Calculated properties

We ran DFT-HSE06 on the neutral arsenic vacancy in rhombohedral YZnAsO (R-3m) (32-atom cell, μi = μi(pure element)) (remark: doubtful: it includes the strain energy of another functional's geometry) and found that its formation energy E_f is 2.66 eV.
We ran DFT-r2SCAN on the neutral nitrogen vacancy in hexagonal Cr₂RhN (P-6m2) (36-atom cell, μi = μi(pure element)) and found that its formation energy E_f is 2.90 eV.
When the neutral fluorine vacancy in cubic Sr₂NF (Fd-3m) (fluorine-rich environment) is calculated with DFT-r2SCAN, the formation energy E_f is 6.48 eV.
We ran DFT-HSE06 on the neutral bismuth vacancy in tetragonal Ca₂GaBi₄ (I4/mmm) (28-atom cell, μi = μi(pure element)) (remark: doubtful: it includes the strain energy of another functional's geometry) and found that its formation energy E_f is 0.65 eV.
We ran DFT-r2SCAN on a neutral O vacancy in Ca3IrO6 (P21/c) (site 4e at 0.4 0.22 0.07, O-rich) and found that its formation energy E_f is 3.34 eV.
When the neutral nickel vacancy (site 1 of 3) in tetragonal Y₂Ni₄GeAs₃ (P-4m2) (30-atom cell, μi = μi(pure element)) is calculated with DFT-HSE06 (remark: doubtful: it includes the strain energy of another functional's geometry), the formation energy E_f is 0.87 eV.
When a neutral vanadium-on-titanium antisite (site 1 of 3) in monoclinic Hf₂Ti₃VN₆ (Pm) (24-atom cell, μi = μi(pure element)) is calculated with DFT-PBEsol (remark: doubtful: it relaxed to a cell whose proportions differ from the given one's by over 8%), the formation energy E_f is 1.58 eV.
When a neutral phosphorus-on-arsenic antisite (next to 4 Ga) in trigonal InGa₃P₂As₂ (P3m1) (32-atom cell, μi = μi(pure element)) is calculated with MACE-MPA-0 (machine-learned potential), the formation energy E_f is -0.10 eV.
When a neutral N vacancy in CaTaNO2 (I4/mcm) (40-atom cell, from the pure elements) is calculated with DFT-PBEsol, the formation energy E_f is 3.08 eV.
When the neutral silicon vacancy in orthorhombic Tm₅Si₂Sb₂ (Cmce) (silicon-rich environment) is calculated with DFT-r2SCAN, the formation energy E_f is 3.46 eV.
When the neutral fluorine vacancy in tetragonal Sr₂Cu₂SSeF₂ (P4mm) (32-atom cell, μi = μi(pure element)) is calculated with DFT-PBEsol, the formation energy E_f is 6.34 eV.
When the neutral palladium vacancy in tetragonal Ca₂Pt₃PdAl₄ (P-4m2) (40-atom cell, μi = μi(pure element)) is calculated with AM05 (remark: doubtful: it includes the strain energy of another functional's geometry), the formation energy E_f is 1.30 eV.
When the neutral iron vacancy in rhombohedral Ce₂FeIr₃ (R-3m) (iron-rich environment) is calculated with DFT-r2SCAN, the formation energy E_f is 1.74 eV.
We ran DFT-r2SCAN on a neutral Ti interstitial in ZrTiSb2 (P21) (32-atom cell, from the pure elements) and found that its formation energy E_f is 2.85 eV.
When the neutral strontium vacancy in tetragonal SrIr₂BeB (I4mm) (strontium-rich environment) is calculated with DFT-r2SCAN, the formation energy E_f is 3.49 eV.
When the neutral magnesium vacancy (12-fold site) in rhombohedral Ba₂Mg₁₇ (R-3m) (Ba-rich limit, 38-atom supercell) is calculated with PBEsol+D3(BJ) (remark: doubtful: it includes the strain energy of another functional's geometry), the formation energy E_f is 1.23 eV.
We ran PET-OMat-S (machine-learned potential) on a neutral copper self-interstitial in A-site-ordered spinel CuGaCr₄S₈ (28-atom cell, μi = μi(pure element)) (remark: not the ground state) and found that its formation energy E_f is 1.22 eV.
We ran mBEEF on the neutral silicon vacancy in hexagonal TiPtSi (P6₃mc) (36-atom cell, μi = μi(pure element)) (remark: doubtful: it includes the strain energy of another functional's geometry) and found that its formation energy E_f is 3.00 eV.
When a neutral O vacancy in Ba3Ti2O7 (Fmm2) (site 4a at 0 0 0.51, O-rich) is calculated with DFT-r2SCAN, the formation energy E_f is 5.28 eV.
When a neutral P vacancy in Si5O(PO4)6 (R-3) (P-rich) is calculated with DFT-r2SCAN, the formation energy E_f is 13.19 eV.
When a neutral bismuth-on-lanthanum antisite in tetragonal La₂BiSbTe₂ (P-4m2) (24-atom cell, μi = μi(pure element)) is calculated with r2SCAN+D3(BJ)-ATM, the formation energy E_f is 4.72 eV.
When the neutral calcium vacancy in rhombohedral Ca₃SbO₆ (R-3) (calcium-rich environment) is calculated with DFT-r2SCAN, the formation energy E_f is 7.15 eV.
When the neutral yttrium vacancy in hexagonal YCuIn (P-62m) (yttrium-rich environment) is calculated with DFT-r2SCAN, the formation energy E_f is 3.13 eV.
When a neutral Ge vacancy in ScGeTaO6 (P42nm) (Ge-rich) is calculated with DFT-r2SCAN, the formation energy E_f is 10.40 eV.